formula & space group & case & method & remark & result \\
\hline
Li$_4$Ba$_3$Sb$_4$ & Immm, #71 & valence-band holes & r2SCAN + SOC & The undoped crystal's own electrons and holes change the coefficient by 10 μV/K or more up to 10²⁰ per cm³ at 300 K, up to 10²⁰ at 600 K and up to 10²⁰ at 900 K, and the second set's often at heavier doping and lower temperature too. Those values, of which some even have their sign reversed, hang on the overlap, and on giving electrons and holes the same relaxation time. r2SCAN can close a real gap. HSE06 gives these bands a gap of 0.02 eV & Seebeck coefficient at 300 K (doping 1e+18 per cm³) 3 μV/K; Seebeck coefficient at 300 K (doping 1e+19 per cm³) 6 μV/K; Seebeck coefficient at 300 K (doping 1e+20 per cm³) 38 μV/K; Seebeck coefficient at 300 K (doping 1e+21 per cm³) 20 μV/K \\
Pt$_2$CuGe & Fmmm, #69 & - & r2SCAN & - & electrons per atom (filled shells, Pt 5d) 9.0; band centre from the Fermi level (filled shells, Pt 5d) -3.93 eV; electrons per atom (filled shells, Cu 3d) 9.7; band centre from the Fermi level (filled shells, Cu 3d) -3.07 eV; electrons per atom (filled shells, Ge 4s) 1.5; band centre from the Fermi level (filled shells, Ge 4s) -9.86 eV \\